First-principles data

[DFT (r2SCAN)] delafossite LaCuO2 (space group R-3m): heat of formation = -2.50 eV/atom
[DFT (r2SCAN)] NiAs-type vanadium phosphide (space group P6_3/mmc): heat of formation = -0.92 eV/atom; vs observed: formation enthalpy -255.2 kJ/mol (298 K, relative to red phosphorus)
[DFT (r2SCAN)] FeNi6Pt12 (space group R-3): heat of formation = -0.12 eV/atom
[DFT (r2SCAN)] NiInGe (space group Cmce): heat of formation = -0.15 eV/atom
[r²SCAN+rVV10] SrC3 (space group Immm): heat of formation = 0.06 eV/atom
[DFT (r2SCAN)] GeRu2O5 (space group C2/c): heat of formation = -1.24 eV/atom
[DFT (r2SCAN)] MgHf3Zr4N8 (space group R-3m): heat of formation = -1.86 eV/atom
[mBEEF] LaAlTa2O8 (space group Cmmm) (remark: doubtful: it includes the strain energy of another functional's geometry): heat of formation = -3.16 eV/atom
[DFT (r2SCAN)] RhTaO4 (space group I4_1md): heat of formation = -2.18 eV/atom
[rVV10] AuTlI3Br (space group Cc): heat of formation = -0.60 eV/atom
[r²SCAN+rVV10] Cd3Hg3Se2Te3S (space group Cm): heat of formation = -0.40 eV/atom
[vdW-DF-C09] VTaCSe2 (space group P3m1): heat of formation = -0.80 eV/atom